At the PET-MAD-S 1.6 (machine-learned potential) level, TaRhPt in #194 shows a unit cell volume (6 atoms) of 93.65 Å³.

At the PBE level, In3As2Sb in #156 shows a unit cell volume of 192.7 Å³ and a number of atoms in the cell of 6.

At the rVV10 level, BSeCl in #38 shows a unit cell volume of 144.2 Å³, a number of atoms in the cell of 6 and a volume per atom of 24.03 Å³.

At the r2SCAN+rVV10 level, AlScGe2O7 in #5 shows a unit cell volume of 246.5 Å³ and a number of atoms in the cell of 22.

At the LDA level, AgRhSe2 in R-3m shows a unit cell volume (hexagonal axes) of 217.5 Å³ and a number of atoms in the cell of 12.

According to r2SCAN, VNb2TaO8 in #35 has a unit cell volume (Z = 2) of 277.6 Å³.

According to PET-OMat-S (machine-learned potential), NaAg4Br5 in I4/mmm has a unit cell volume of 505.7 Å³ and a number of atoms in the cell of 20.

At the PBEsol level, Ti2InN in #160 shows a unit cell volume (hexagonal axes) of 168.4 Å³ and a number of atoms in the cell of 12.

According to MACE-MPA-0 (machine-learned potential), Li2YTe2F in #65 has a unit cell volume (12 atoms) of 336.1 Å³.

According to rev-vdW-DF2, YSnSi in #63 has a unit cell volume (12 atoms) of 274.3 Å³ and a volume per atom of 22.86 Å³.

At the HSE12s+SOC level, Ba2Pd6GaAs in #166 shows a unit cell volume (hexagonal axes) of 661.6 Å³ and a number of formula units Z of 3.

At the PBEsol level, ordered In0.2Ga0.2Al0.6As in #8 shows a unit cell volume of 475.2 Å³ and a number of atoms in the cell of 20.

At the PBEsol level, W2Mo in Fmmm shows a unit cell volume of 186.6 Å³ and a number of atoms in the cell of 12.

According to PBEsol, Hf2ZrNbN3 in #160 has a unit cell volume (hexagonal axes, Z = 3) of 270.3 Å³.

At the r2SCAN level, Nb2H3 in #43 shows a unit cell volume of 351.2 Å³ and a number of formula units Z of 8.

According to PET-MAD-S 1.6 (machine-learned potential), ordered Cd0.2Hg0.8S0.4Se0.6 in #8 has a unit cell volume (20 atoms) of 562.1 Å³.

At the WC level, CsZnSb in #187 shows a unit cell volume (Z = 1) of 105.6 Å³.

According to PBE, ScNbN2O in #65 has a unit cell volume of 330.1 Å³, a number of atoms in the cell of 20 and a volume per atom of 16.51 Å³.

According to r2SCAN+rVV10, KAs in #19 has a unit cell volume (Z = 8) of 487.8 Å³.

According to r2SCAN, La3TaO7 in #20 has a unit cell volume (44 atoms) of 670.2 Å³ and a volume per atom of 15.23 Å³.

According to r2SCAN, BaTa2O6 (barium metatantalate) in #225 has a unit cell volume of 507.6 Å³ and a number of atoms in the cell of 36.

At the r2SCAN level, YNi7O12 in #204 shows a unit cell volume (Z = 2) of 365.2 Å³ and a volume per atom of 9.130 Å³.

According to r2SCAN, MnFeRh14 in P4/mmm has a unit cell volume (16 atoms) of 218.7 Å³.

At the PBE level, CaCuSi in #189 shows a unit cell volume (9 atoms) of 168.0 Å³.